Simulation summary

With r²SCAN, we obtain for AgZn₁₁Ga₁₇ [Cm, monoclinic] a n(Ga 4p) per atom summed over filled states of 2.3 and an E_F-referenced center of mass of the occupied Ga 4p partial DOS of -4.13 eV.

With r2SCAN+rVV10, we obtain for FrHgPuSe₃ [Cmcm, orthorhombic] an average volume per atom of 32.5 A^3/atom.

Calculations on La₃Ga₄Si₂ [C2/m, monoclinic] with r²SCAN yield a width of the energy range where the principal components of Re ε differ in sign of 0.00 eV and an avg. Im ε_inter for λ from 800 to 2500 nm of 23.

Calculations on Dy₃Cu₄Si₄ [Immm, orthorhombic] with r²SCAN yield a shear modulus G of 83.7 GPa, a Young's modulus (Y) of 203 GPa, a Poisson ratio of 0.21, a crystallographic density D_x of 7.77 g/cm3, a bulk modulus of elasticity of 116 GPa and a universal anisotropic index of 0.09.

With r²SCAN, we obtain for a neutral F monovacancy in CaCuSeF [P4/nmm, tetragonal] (F-rich) a ΔE_f without atomic relaxation of 6.80 eV and a change in total magnetic moment of 1 μB.

Calculations on La₂Pd₂SiAs [P6̄m2, hexagonal] with r²SCAN yield an intensity reflection coefficient at 450 nm of 37 %, an intensity reflection coefficient at 550 nm of 31 %, an intensity reflection coefficient at 633 nm of 46 % and an intensity reflection coefficient at 650 nm of 47 %.

Calculations on Mo₃Al₈ [C2/m, monoclinic] with r²SCAN yield an ω_p of 0.51 eV, an rms band velocity at the Fermi level of 2.11 ×10⁵ m/s, a ρ_0λ product of 459 ×10⁻¹⁶ Ω m², a min. plasma freq. of 0.39 eV, a plasma frequency along the direction where it is highest of 0.60 eV and a resistivity scaling figure of merit ρλ for the best axis of 359 ×10⁻¹⁶ Ω m².

Calculations on conduction-band electrons in ZnBeTe₂ [Pmn2₁, orthorhombic] with HSE06 + SOC yield a S at carrier concentration 1e+18 cm⁻³ and T = 600 K of -661 μV K⁻¹, a S at carrier concentration 1e+19 cm⁻³ and T = 600 K of -464 μV K⁻¹, a S at carrier concentration 1e+20 cm⁻³ and T = 600 K of -273 μV K⁻¹ and a S at carrier concentration 1e+21 cm⁻³ and T = 600 K of -107 μV K⁻¹.

With OFR2, we obtain for a Ta substitutional in bcc Fe (x_Ta = 6.25%) a N(E) within ~0.4 eV of E_F of 0.762 states/eV per atom, a spin polarization around the Fermi energy of 24.81 %, a total spin moment per cell of 31.56 μB and a largest atomic spin magnetic moment of 2.417 μB.

Calculations on Pb₃(B₃O₇)(NO₃) [Pnma, orthorhombic] with r²SCAN yield a theoretical VBM–CBM gap of 3.52 eV.

Calculations on Mg₂Ni₃Ga [R3̄m, rhombohedral] with r²SCAN yield a n(Ni 3d) per atom summed over filled states of 9.0, an E_F-referenced center of mass of the occupied Ni 3d partial DOS of -1.72 eV, a n(Ga 4s) per atom summed over filled states of 1.4, an E_F-referenced center of mass of the occupied Ga 4s partial DOS of -7.29 eV, a n(Ga 4p) per atom summed over filled states of 3.0 and an E_F-referenced center of mass of the occupied Ga 4p partial DOS of -3.77 eV.

Calculations on V3O5F3 [Cc] with r2SCAN+U yield a mean-field transition temperature T_MF of 57 K, a Θ_CW of 57 K, a spin-wave bandwidth of 56 meV, a spin-wave exchange stiffness D of 10 meV Å² and an exchange stiffness A of 0.06 pJ/m.

With DD-RSH-CAM, we obtain for Zr on Y's site in Sr6Y2Al4O15 [C2] (remark: further charges may be stable) a charge-state transition level (+1/0) referenced to the VBM of 6.59 eV, a charge-state transition level (+1/0) under the CBM of 0.88 eV, a charge-state transition level (0/-1) referenced to the VBM of 6.77 eV and a charge-state transition level (0/-1) under the CBM of 0.70 eV.

With GGA-PBEsol, we obtain for ScPd2Cd [Fm-3m] an E_form of -0.72 eV per atom.

With r2SCAN+rVV10, we obtain for C₁₃H₁₇BrO₃ [P2₁, monoclinic] a n(C 2p) per atom summed over filled states of 2.8, a centre of gravity of the occupied C 2p states with respect to the top of the valence band of -5.00 eV, a n(H 1s) per atom summed over filled states of 0.6, a centre of gravity of the occupied H 1s states with respect to the top of the valence band of -5.62 eV, a n(O 2p) per atom summed over filled states of 4.7 and a centre of gravity of the occupied O 2p states with respect to the top of the valence band of -4.39 eV.

With r²SCAN, we obtain for ordered RuSe₀.₅S₁.₅ [P2₁, monoclinic] a C46 of 1.7 GPa.